First-principles data

formula; symmetry; method; result; measured
Sn₄Au₃AgLa₂; P4̄m2; r2SCAN; "convex hull distance ΔE_hull 1 meV per atom; cohesive energy Ec 4.03 eV/atom; Fermi-level density of states 0.41 per eV per atom; γ_band 9.5 mJ/(mol K²); density 9.85 g/cc; formation energy per atom including spin-orbit coupling -0.635 eV/atom"; -
CuNb; Cmcm; r2SCAN; "convex hull distance ΔE_hull 77 meV per atom; cohesive energy Ec 5.10 eV/atom; Fermi-level density of states 0.62 per eV per atom; γ_band 2.92 mJ/(mol K²); density 8.77 g/cc"; -
Al₅Ba; P6/mmm; r2SCAN; "convex hull distance ΔE_hull 76 meV per atom; cohesive energy Ec 3.49 eV/atom; Fermi-level density of states 0.40 per eV per atom; γ_band 5.64 mJ/(mol K²); density 3.46 g/cc"; -
rutile PtO₂; -; r2SCAN; "convex hull distance ΔE_hull 38 meV per atom; cohesive energy Ec 4.37 eV/atom; Fermi-level density of states 0.27 per eV per atom; γ_band 1.95 mJ/(mol K²); density 11.54 g/cc; formation energy per atom including spin-orbit coupling -0.621 eV/atom"; PtO2 (phase not stated): density = 10200 kg/m³, or 10.2 g/cm³ (298 K), formation enthalpy = -134 kJ/mol, or -0.464 eV/atom (298 K)
Mn₈Ca₇SrO₂₁; P1; r2SCAN+U; "convex hull distance ΔE_hull 95 meV per atom; Fermi-level density of states 0.10 per eV per atom; γ_band 8.5 mJ/(mol K²); density 4.34 g/cc"; -
PuLi₃As₂; P3̄m1; r2SCAN; "convex hull distance ΔE_hull 0.0 meV per atom; cohesive energy Ec 3.33 eV/atom; Fermi-level density of states 0.09 per eV per atom; γ_band 1.32 mJ/(mol K²); density 6.32 g/cc; formation energy per atom including spin-orbit coupling -1.031 eV/atom"; -
Ga₂ZnAu₆; C2/m; r2SCAN; "convex hull distance ΔE_hull 58 meV per atom; cohesive energy Ec 3.19 eV/atom; Fermi-level density of states 0.27 per eV per atom; γ_band 5.85 mJ/(mol K²); density 14.42 g/cc; formation energy per atom including spin-orbit coupling -0.114 eV/atom"; -
hexagonal VBaSe₃; P6₃/mmc; r2SCAN; "convex hull distance ΔE_hull 21 meV per atom; cohesive energy Ec 4.31 eV/atom; Fermi-level density of states 0.49 per eV per atom; γ_band 5.70 mJ/(mol K²); density 5.55 g/cc"; -
Zn₃Ir₂MgGe₂; P3m1; r2SCAN; "convex hull distance ΔE_hull 0.0 meV per atom; cohesive energy Ec 3.87 eV/atom; Fermi-level density of states 0.17 per eV per atom; γ_band 3.28 mJ/(mol K²); density 9.86 g/cc; formation energy per atom including spin-orbit coupling -0.345 eV/atom"; -
Bi₄Au₃AgSr₂; P4̄m2; r2SCAN+rVV10; "convex hull distance ΔE_hull 76 meV per atom; cohesive energy Ec 3.31 eV/atom; Fermi-level density of states 0.28 per eV per atom; γ_band 6.5 mJ/(mol K²); density 10.28 g/cc; formation energy per atom including spin-orbit coupling -0.411 eV/atom"; -
CuCoCaGe₂; I4̄m2; r2SCAN; "convex hull distance ΔE_hull 24 meV per atom; cohesive energy Ec 4.07 eV/atom; Fermi-level density of states 0.46 per eV per atom; γ_band 5.40 mJ/(mol K²); density 6.06 g/cc"; -
Sr4CaRu3O12; Im-3m; r2SCAN; "convex hull distance ΔE_hull 82 meV per atom; cohesive energy Ec 5.31 eV/atom; Fermi-level density of states 0.15 per eV per atom; γ_band 7.0 mJ/(mol K²); density 5.66 g/cc"; -